Within r2SCAN, La$_3$AlCrS$_7$ (P6$_3$, hexagonal) is found to have a magnetic moment of 0.00 μB/formula unit.